DFT results

According to r²SCAN+rVV10, Ni$_{13}$Co$_{3}$ in Amm2 has a maximum on-site magnetic moment of 2.03 μ_B, a saturation magnetic polarisation J$_{s}$ of 1.05 T, a Fermi-level spin polarization magnitude of 79 % and an energy of the lowest non-ferromagnetic order relative to the ferromagnetic state of 60 meV per magnetic atom.
At the HSE06 level, ordered BaSe$_{0.25}$Te$_{0.75}$ in Cmmm shows a lowest ω$_{opt}$(Γ) (< 0 if imaginary) of 44.48 cm⁻¹.
At the r2SCAN level, CoV in Pm$\bar{3}$m shows a volume of 12.0 Å³ per atom.
According to r2SCAN, Cd$_{4}$OS$_{3}$ in Pmn2$_{1}$ (at a temperature of 300 K) has a single-grain lattice thermal conductivity κ$_{l}$ (a axis, 100 nm grain) of 2.9 W/(m K), a b-axis lattice thermal conductivity of a single 100 nm grain of 2.6 W/(m K) and a single-grain lattice thermal conductivity κ$_{l}$ (c axis, 100 nm grain) of 3.2 W/(m K).
According to r²SCAN+rVV10, C$_{12}$H$_{16}$NiO$_{2}$S$_{8}$ in P$\bar{1}$ has a bulk modulus divided by modulus of rigidity of 1.89, a longitudinal wave speed c$_{L}$ of 3.40 km s⁻¹, a transverse sound velocity of 1.89 km s⁻¹, a mean sound velocity v$_{m}$ of 2.11 km s⁻¹, a θ$_{Debye}$ of 274 K and a κ$_{L}$,min of 0.76 W/(m K).
According to r2SCAN, BZO (BaZrO$_{3}$) in P6$_{3}$/mmc has a r2SCAN electronic dielectric constant of 4.29. In experiments on BaZrO3 (Pm-3m), the electronic permittivity is 4.
According to r²SCAN+SOC, AlNaCs$_{2}$H$_{6}$ in Fm$\bar{3}$m has a band gap E$_{g}$ including spin-orbit coupling (r2SCAN) of 2.74 eV.
At the r2SCAN level, PtRu$_{2}$W in P4/mmm shows an ab-plane electron-phonon resistivity at 300 K of 10.40 μΩ cm, an e-ph resistivity at 300 K (I ∥ c) of 12.19 μΩ cm, an electron-phonon coupling parameter of 0.322 and an electronic mean free path ℓ at 300 K of 12.19 nm.
According to r2SCAN, a crystalline W$_{3}$TaN$_{4}$ gate on amorphous HfO$_{2}$, with 7 interfacial O atoms per nm² (remark: a learned potential made the glass) has a separated-electrode WF of 6.411 eV.
According to r2SCAN, the BAs(001)/Sc interface has a γ$_{int}$ of -2.77 J/m².
According to r²SCAN+rVV10, CuLa$_{3}$GeSe$_{7}$ in P6$_{3}$ (at a temperature of 300 K) has a cubic-to-harmonic force ratio in percent at classical thermal displacements of 18, a 100 × τ$_{4ph}$⁻¹/τ$_{total}$⁻¹ for heat-carrying modes of 5 and a tunnelling contribution as a percentage of thermal conductivity of 10.
According to r2SCAN, Sr migration by the vacancy mechanism in GeO2 in P42/mnm (rutile, on Ge's site, paired with a vacancy of Ge, charge -6) (remark: The guest and the vacancy have formal charges of one sign, so they may repel, and be kept together only by the definition) has a migration energy (E$_{m}$) parallel to [1 1 0] of 2.50 eV, a highest transition-state energy among solute hops of 2.13 eV, an upper-bound migration barrier for 2D percolation within the (1 $\bar{1}$ 0) plane of 3.07 eV and an upper bound on the 3D migration barrier of 3.08 eV.
According to r2SCAN, IrCo$_{8}$S$_{8}$ in Fm$\bar{3}$m has an interband contribution to ε$_{2}$ at 0.5 eV of 52, an interband contribution to ε$_{2}$ at 0.75 eV of 37, an interband contribution to ε$_{2}$ at 1 eV of 30, an interband contribution to ε$_{2}$ at 1.25 eV of 21, an interband contribution to ε$_{2}$ at 1.5 eV of 20 and an interband contribution to ε$_{2}$ at 2 eV of 28.
At the r2SCAN level, β-zirconium monosilicide in Cmcm shows a magnetic moment of 0.00 μB per atom.
At the BLYP level, Zn$_{4}$Mg$_{4}$S$_{7}$Se in P3m1 (remark: doubtful: it includes the strain energy of another functional's geometry) shows an enthalpy of formation of -1.19 eV per atom.
At the HSE06+SOC level, holes in SnAgLaTe$_{3}$ in P2$_{1}$/m shows a 300 K Seebeck coefficient when doped to 1e+18 carriers per cubic centimeter of 386 μV/K, a 300 K Seebeck coefficient when doped to 1e+19 carriers per cubic centimeter of 194 μV/K and a 300 K Seebeck coefficient when doped to 1e+20 carriers per cubic centimeter of 62 μV/K.